Calculated properties

compound  symmetry  theory  result  experiment
BaRhIrGa₂  P4/nmm  r2SCAN  resistivity times mean free path along worst axis 38.5 ×10⁻¹⁶ Ω m²  -
ZnF2  Pa-3  r2SCAN  gap slope with pressure 24.1 meV/GPa; computed gap slope with log volume -3.18 eV; computed least direct gap slope with log volume -3.18 eV; hydrostatic bulk modulus 132 GPa  ZnF2 (P42/mnm): bulk modulus = 105.2 GPa (adiabatic)
CrMnB  Fddd  r2SCAN  mean Bader basin volume (Cr) 9.6 Å³; mean Bader basin volume (Mn) 9.8 Å³; mean Bader basin volume (B) 8.6 Å³  -
Mg₈Ag₆AlGa  I4/mmm  SevenNet-l3i5 (machine-learned potential)  volume 18.8 Å³/atom  -